Simulation summary

Formula & Symmetry & Functional & Result \\
\hline
RbLiPtF6 & P312 & SevenNet-0 (machine-learned potential) & lowest q = 0 optical phonon frequency ν_opt (minus sign if imaginary) 59.55 cm^-1 \\
PrIr3B2 & P6/mmm & r2SCAN & mean imaginary dielectric constant ε₂ due to interband transitions at wavelengths of 800 to 2500 nm 25 \\